Simulation summary

| formula | space group | method | calculated smallest direct gap [eV] |
|---|---|---|---|
| CsGeIBr$_2$ | #100 | HSE06 | 0.84 |
| NaBr$_2$ | #12 | HSE06 | 3.16 |